DFT results

PBEsol predicts that Ta3V in Fm-3m has an average linear CTE at 300 K of 7.188 10⁻⁶/K, a Grüneisen constant γ at 300 K of 1.750, a Cp (300 K) of 101.20 J/(mol K) and a standard entropy at 298.15 K of 154.52 J/(mol K).

PBEsol gives CdS in P63mc a lowest zone-center optical phonon frequency (negative if imaginary) of 36.66 cm-1, an average linear CTE at 300 K of 3.470 10⁻⁶/K, a CTE perpendicular to c at 300 K of 3.443 10⁻⁶/K, a linear thermal expansion coefficient parallel to the c axis at 300 K of 3.524 10⁻⁶/K, a Grüneisen constant γ at 300 K of 0.415 and a Cp (300 K) of 46.34 J/(mol K). As measured, CdS (greenockite, P63mc) has a linear thermal expansion coefficient of 4 10⁻⁶/K (along c) and a heat capacity of 47.29 J/(mol K) (298 K). As measured, CdS (wurtzite, P63mc) has a linear thermal expansion coefficient of 4 10⁻⁶/K, a linear thermal expansion coefficient of 4 10⁻⁶/K (in the basal plane, 300 K) and a Grüneisen parameter of -0.8 (low-temperature limit, from thermal expansion).

PET-OMAD-S (machine-learned potential) predicts that NaYSe2 in R-3m has a lowest zone-center optical phonon frequency (negative if imaginary) of 117.5 cm-1, an average linear CTE at 300 K of 25.42 10⁻⁶/K, a CTE perpendicular to c at 300 K of 8.184 10⁻⁶/K, a linear thermal expansion coefficient parallel to the c axis at 300 K of 59.90 10⁻⁶/K, a Grüneisen constant γ at 300 K of 1.790 and a Cp (300 K) of 100.08 J/(mol K).

harmonic phonons (r2SCAN, with PBEsol's Born charges) gives Cs2KOsO6 in Fmm2 a r2SCAN first phonon gap ω_top/ω_bottom (no gap = 1) of 1.24, an E_ZPE (r2SCAN) of 51.9 meV/atom, a vibrational contribution to the entropy at 298 K using the r²SCAN functional of 307 J/(mol K) and a harmonic heat capacity CV at 298 K (r2SCAN) of 205 J/(mol K).

PBEsol gives Mg2Ag2BiSb in P-4m2 an average linear CTE at 300 K of 16.61 10⁻⁶/K, a Grüneisen constant γ at 300 K of 1.839, a Cp (300 K) of 149.46 J/(mol K) and a standard entropy at 298.15 K of 248.52 J/(mol K).

PBEsol gives TaHfC2 in P4/mmm a standard entropy at 298.15 K of 79.12 J/(mol K).

a learned potential, quasi-harmonic to first order, at constant pressure, on a structure that the potential relaxed and DFT didn't gives PdGa in P213 a MLIP-predicted specific heat at constant pressure at 300 K of 48.8 J/(mol K).

PET-OMAD-S (machine-learned potential) gives HfZr2N3 in I4/mmm a lowest zone-center optical phonon frequency (negative if imaginary) of 136.7 cm-1, an average linear CTE at 300 K of 6.710 10⁻⁶/K, a Grüneisen constant γ at 300 K of 1.834, a Cp (300 K) of 118.50 J/(mol K) and a standard entropy at 298.15 K of 121.38 J/(mol K).